Calculated properties

Task: estimate the r²SCAN result for trigonal CsInS2O8 [P-3].
Answer: Cs-site Vzz 5.97 ×10²¹ V/m², cesium electric field gradient (EFG) asymmetry parameter 0.00, absolute value of eQV_zz/h at the cesium nucleus 0.495 MHz, max. NQR freq. (Cs) 0.106 MHz, In-site Vzz -1.41 ×10²¹ V/m² and indium electric field gradient (EFG) asymmetry parameter 0.00

Task: estimate the r²SCAN+rVV10 result for orthorhombic Ge2BF7 [Pnma].
Answer: number of 4s electrons per germanium atom in filled states 1.7, DOS-weighted average of E − E_VBM over occupied Ge 4s states -3.45 eV, number of 4p electrons per germanium atom in filled states 0.9, DOS-weighted average of E − E_VBM over occupied Ge 4p states -3.40 eV, number of 2p electrons per boron atom in filled states 0.8 and DOS-weighted average of E − E_VBM over occupied B 2p states -5.84 eV

Q: What does r²SCAN give for orthorhombic Zr2Y [Cmcm]?
A: The resistivity–mean free path product along the worst axis is 59.7 ×10⁻¹⁶ Ω m².

Q: What does HSEsol give for orthorhombic SnLi4TeSe3 [Aea2]?
A: The total magnetic moment per atom is 0.0 μB/atom.

Q: What does r²SCAN give for tetragonal Zn7MgBa2 [P-4m2]?
A: The resistivity–mean free path product along the worst axis is 19.2 ×10⁻¹⁶ Ω m².

Q: What does r²SCAN+rVV10 give for rhombohedral Ga2La2Te [R-3m]?
A: The density of states at the Fermi energy is 0.26 per eV per atom.

Task: estimate the r²SCAN result for tetragonal Al2Au2Sr [P4/nmm].
Answer: compression modulus 82 GPa

Task: estimate the r²SCAN+U result for hexagonal Cr9Ga3BaO19 [P6_3mc].
Answer: distance to the convex hull 0.0 meV per atom and mass per unit volume 5.54 g/cc